Sodium in an interstitial position in O66.67Zr33.33 glass (site average, Fermi energy at the valence-band edge, relative to body-centred cubic sodium) was studied in DFT (r2SCAN) (remark: the same calculation in HSE06 failed its lab check; a learned potential made the glass), where its defect formation enthalpy in charge state +1 equals -3.32 eV and its defect formation enthalpy in charge state 0 equals 0.37 eV.